First-principles data

Within r²SCAN+U+rVV10, RbNaFe2Br8 [C2/m] (remark: has imaginary modes) is found to have a most negative vibrational frequency of the lattice of -20 1/cm, a highest phonon frequency ω_max of 317 1/cm and a zone-center wavenumber ν_LO of the highest longitudinal mode of 315 1/cm.

CeNa8O18Si6 [R-3m, #166] was studied in r²SCAN (remark: has imaginary modes), where its most negative vibrational frequency of the lattice equals -117 1/cm, its highest phonon frequency ω_max equals 1182 1/cm and its zone-center wavenumber ν_LO of the highest longitudinal mode equals 1182 1/cm.